DFT results

Within DFT (PBEsol), LaLiCu2Ni2 [P-3m1] is found to have a conventional cell volume (Z = 1) of 90.95 Å³ and a volume per atom of 15.16 Å³.

ZnHfS3 [R-3c] was studied in MACE-MPA-0 (machine-learned potential), where its unit cell volume (hexagonal axes) equals 631.8 Å³ and its number of atoms in the cell equals 30.

Within rVV10, AlBN2 [P-4m2] is found to have a conventional cell volume (8 atoms) of 65.85 Å³.

Zn2SiTe4 [Pnma] was studied in r2SCAN meta-GGA, where its conventional cell volume equals 864.4 Å³ and its number of atoms in the cell equals 28.

Within DFT (PBE), Pb2AlNbO6 [P4/mmm] is found to have a unit cell volume of 125.3 Å³ and a number of atoms in the cell of 10.

RbNa2MnH6 [P21/c] was studied in r2SCAN meta-GGA, where its cell volume (Z = 2) equals 256.0 Å³.

Within MS2, TaTiW2 [Imm2] is found to have a volume of the conventional unit cell (8 atoms) of 128.9 Å³ and a volume per atom of 16.11 Å³.

Within DFT (PBEsol), YCl3 [Pmmn] is found to have a volume of the conventional unit cell of 226.3 Å³ and a number of formula units Z of 2.

TaAl [Cmcm] was studied in HSE06 hybrid DFT, where its conventional cell volume (8 atoms) equals 132.3 Å³.

K2GeTeS2 [C2/m] was studied in r2SCAN+rVV10, where its unit cell volume equals 734.4 Å³ and its number of atoms in the cell equals 24.

Zr2MnSi2 [C2/m] was studied in MACE-MPA-0 (machine-learned potential), where its conventional cell volume (20 atoms) equals 330.1 Å³.

In2AlP2As [P3m1] was studied in DFT (PBE), where its unit-cell volume (Z = 1) equals 152.5 Å³ and its volume per atom equals 25.42 Å³.

Within r2SCAN-L, TiCr2 [Fd-3m] is found to have a cell volume (24 atoms) of 316.1 Å³.

AuAgSn4 [Imma] was studied in PET-OMat-S (machine-learned potential) (remark: doubtful: it relaxed to a cell whose proportions differ from the given one's by over 8%), where its volume of the unit cell (Z = 8) equals 1253 Å³.

Within r2SCAN+D3(BJ)-ATM, anatase TiO2 is found to have a unit-cell volume (Z = 4) of 136.0 Å³.

ZnB12O14(OH)10 [P21/c] was studied in AM05, where its unit cell volume (Z = 2) equals 851.6 Å³ and its volume per atom equals 9.060 Å³.